We ran HSE06 on β-B4CaO7 and found that its cell volume V is 193.9 Å³ and its number of formula units Z is 2.

We ran r²SCAN on ZrGe (Pnma) and found that its cell volume V is 150.5 Å³ and its number of atoms in the cell is 8.

We ran PET-OMat-S+D3(BJ) (machine-learned potential) on AlGa2In3Sb6 (P3m1, #156) and found that its cell volume V is 383.7 Å³ and its number of formula units Z is 1.

When AgSn (R-3m) is calculated with PBE+D3(BJ), the cell volume V (hexagonal axes) is 127.9 Å³ and the number of formula units Z is 3.

We ran r²SCAN on Ba2YNbO6 (Fm-3m) and found that its cell volume V (40 atoms) is 606.0 Å³.

We ran GGA-PBEsol on antifluorite K2O and found that its cell volume V is 254.3 Å³, its number of atoms in the cell is 12 and its volume per atom is 21.19 Å³.

When BaBiMnPb (Imm2, #44) is calculated with PET-OMat-S (machine-learned potential) (remark: doubtful: it relaxed to a cell whose proportions differ from the given one's by over 8%), the cell volume V is 534.9 Å³ and the number of formula units Z is 4.

We ran r2SCAN+rVV10 on HgPbSb2Te4 (R-3m, #166) and found that its cell volume V (hexagonal axes) is 768.0 Å³ and its number of formula units Z is 3.

We ran SevenNet-l3i5 (machine-learned potential) on AlIn3N6Sc2 (C2/m, #12) and found that its cell volume V (Z = 2) is 284.0 Å³.

We ran r2SCAN+rVV10 on Hg2O (C2/c, #15) and found that its cell volume V is 228.0 Å³ and its number of atoms in the cell is 12.

We ran r²SCAN on In4Ni3PdSr4 (Pm, #6) and found that its cell volume V (12 atoms) is 284.4 Å³.

We ran r²SCAN on Al3Dy (Pm-3m, #221) and found that its cell volume V (4 atoms) is 75.80 Å³ and its volume per atom is 18.95 Å³.

When BaHfN2O8 (C2/m, #12) is calculated with GGA-PBEsol, the cell volume V (24 atoms) is 309.5 Å³ and the volume per atom is 12.89 Å³.

When Cl3Cu2HO (P-1, #2) is calculated with r2SCAN+rVV10, the cell volume V (14 atoms) is 232.4 Å³.

We ran r²SCAN on La2FeZnN (P4/mmm) and found that its cell volume V (Z = 1) is 104.1 Å³.

We ran r²SCAN on AgGaMgSe3 (Cc, #9) and found that its cell volume V (Z = 4) is 609.1 Å³.

We ran GGA-PBE on Hf2O8SiZr (I-4m2, #119) and found that its cell volume V is 296.0 Å³ and its number of formula units Z is 2.

We ran r²SCAN on Ac2BiPo (P4/mmm, #123) and found that its cell volume V is 162.5 Å³ and its number of atoms in the cell is 4.

When chalcopyrite As2BeSi is calculated with GGA-PBEsol, the cell volume V (Z = 4) is 301.2 Å³.

We ran PET-OMAD-S (machine-learned potential) on MoSi4Ti (C2/m, #12) and found that its cell volume V is 162.6 Å³, its number of atoms in the cell is 12 and its volume per atom is 13.55 Å³.

We ran r2SCAN+rVV10 on TaO2(ClO2) (P21) and found that its cell volume V (Z = 2) is 171.1 Å³ and its volume per atom is 14.26 Å³.

When AuBa2Pt (Amm2, #38) is calculated with r²SCAN, the cell volume V (Z = 2) is 252.1 Å³.

We ran LAK on HfO8TiZr2 (P-1, #2) and found that its cell volume V is 148.5 Å³ and its number of formula units Z is 1.

When Ag3Sb3Sc2 (Im-3m, #229) is calculated with r2SCAN+rVV10, the cell volume V (32 atoms) is 665.9 Å³.